DFT results

crystal	symmetry	method	remark	result
CrIr2Rh intermetallic	P4/mmm	TM	doubtful: it includes the strain energy of another functional's geometry	ΔEf -0.17 eV per atom
Sc8TcSi7O28	Cm	r²SCAN0	-	theoretical density 3.60 g/cm^3; E_hull (compound itself excluded from the hull) 57 meV per atom